Ta2Co (I4/mcm)
functional: PBEsol+DMFT
Sommerfeld constant: 5.874 mJ/(mol K²)

CdI2-type HfTe2
functional: r²SCAN+rVV10
isochoric heat capacity CV at T = 50 K: 38.1 J/(mol K)
isochoric heat capacity CV at T = 100 K: 61.2 J/(mol K)
isochoric heat capacity CV at T = 200 K: 71.1 J/(mol K)
isochoric heat capacity CV at T = 298 K: 73.2 J/(mol K)
isochoric heat capacity CV at T = 600 K: 74.4 J/(mol K)
isochoric heat capacity CV at T = 1000 K: 74.7 J/(mol K)